First-principles data

Q: What does DFT (PBEsol) give for CoPtSe₄ (space group No. 10) (remark: doubtful: it includes the strain energy of another functional's geometry)?
A: The formation enthalpy is -0.3 eV atom⁻¹.